{"compound": "Ca3Mg4", "space_group": "P63/m, #176", "method": "r²SCAN", "cell volume [Å³]": 427.7, "number of atoms in the cell": 14}
{"compound": "Zr2Si2TeSe", "space_group": "P4mm, #99", "method": "SG4", "remark": "doubtful: it relaxed to a cell whose proportions differ from the given one's by over 8%", "cell volume V [Å³]": 115.5, "number of formula units Z": 1}
{"compound": "Be(ClO2)2", "space_group": "C2, #5", "method": "r²SCAN", "unit-cell volume [Å³]": 220.1, "number of formula units Z": 2, "volume per atom [Å³]": 15.72}
{"compound": "CoPtNi", "space_group": "I4mm", "method": "PET-OMat-S (machine-learned potential)", "cell volume (6 atoms) [Å³]": 75.56, "volume per atom [Å³]": 12.59}
{"compound": "LuTeF", "space_group": "Cmcm", "method": "rev-vdW-DF2", "unit cell volume [Å³]": 279.9, "number of atoms in the cell": 12}
{"compound": "LaZnAsN", "space_group": "R3m, #160", "method": "r²SCAN", "cell volume (hexagonal axes, 12 atoms) [Å³]": 249.1, "volume per atom [Å³]": 20.76}
{"compound": "In4PNSb2", "space_group": "Amm2", "method": "HISS", "cell volume V (16 atoms) [Å³]": 421.8}
{"compound": "wurtzite GaP", "space_group": "P63mc, #186", "method": "WC", "unit cell volume (Z = 2) [Å³]": 82.34}
{"compound": "NSe2", "space_group": "Im-3, #204", "method": "rVV10", "cell volume [Å³]": 849.3, "number of formula units Z": 12}
{"compound": "La3Rh3Sb4", "space_group": "I-43d, #220", "method": "r²SCAN", "volume of the conventional unit cell (40 atoms) [Å³]": 987.6, "volume per atom [Å³]": 24.69}
{"compound": "chalcopyrite ZnGeSb2", "method": "HSE06", "cell volume (16 atoms) [Å³]": 457.9, "volume per atom [Å³]": 28.62}
{"compound": "SrYZnTaO6", "space_group": "F-43m, #216", "method": "MACE-MPA-0 (machine-learned potential)", "cell volume (Z = 4) [Å³]": 513.4}
{"compound": "Sc2Pd2Au", "space_group": "C2/c, #15", "method": "r²SCAN", "unit-cell volume (Z = 4) [Å³]": 359.0}
{"compound": "Cr2Nb3O12", "space_group": "P21212", "method": "r²SCAN", "unit-cell volume (Z = 4) [Å³]": 1066}
{"compound": "BaSrH2Br4", "space_group": "Pm, #6", "method": "r²SCAN", "cell volume [Å³]": 227.7, "number of atoms in the cell": 8}
{"compound": "Ca3Hf2TiIr3Ga3", "space_group": "Imm2, #44", "method": "HSE06", "cell volume V (Z = 2) [Å³]": 415.7}
{"compound": "antiperovskite MgCNi3", "method": "PBE", "volume of the conventional unit cell (Z = 1) [Å³]": 55.69}
{"compound": "Ca2Nb2O7", "space_group": "C2/m, #12", "method": "HSE06", "volume of the conventional unit cell [Å³]": 352.8, "number of formula units Z": 2, "volume per atom [Å³]": 16.04}
{"compound": "MgGe3O4", "space_group": "I4mm, #107", "method": "r2SCAN+rVV10", "unit cell volume (16 atoms) [Å³]": 222.5, "volume per atom [Å³]": 13.91}
{"compound": "Ti5Nb2Mo5", "space_group": "C2/m", "method": "r²SCAN", "unit cell volume [Å³]": 390.7, "number of formula units Z": 2}
{"compound": "LiGaSe2", "space_group": "I-42d, #122", "method": "r2SCAN+rVV10", "cell volume (Z = 4) [Å³]": 367.7, "volume per atom [Å³]": 22.98}
{"compound": "Mg4ZrAg5", "space_group": "P4/mmm, #123", "method": "r²SCAN", "cell volume (10 atoms) [Å³]": 183.8}
{"compound": "Mg4Cd4S7Se", "space_group": "P3m1", "method": "r²SCAN", "conventional cell volume (16 atoms) [Å³]": 391.2, "volume per atom [Å³]": 24.45}
{"compound": "KGa2UCl8", "space_group": "P2/m, #10", "method": "r2SCAN+rVV10", "unit-cell volume [Å³]": 382.0, "number of formula units Z": 1}